Crystal  Space group  Theory  Result
rhombohedral PdCoO2(01-12) deposited on SiC(110) (F-43m)  -  r²SCAN+rVV10  shortest interfacial contact distance 1.70 angstrom; interfacial dipole -0.13 eV
Cu2HfAl intermetallic  P63/mmc  r²SCAN  bulk elastic modulus 146 GPa
Ca6AgAu  I4/mmm  r²SCAN  average Bader volume per Ca atom 29.1 Å³; average Bader volume per Ag atom 44.2 Å³; average Bader volume per Au atom 45.8 Å³
Ag3In2(PO4)3  C2/c  r²SCAN  formation energy -1.84 eV per atom